BiPtO4 (space group C2, No. 5) was studied in r2SCAN+rVV10, where its unit cell volume (Z = 14) equals 1084 Å³ and its volume per atom equals 12.91 Å³.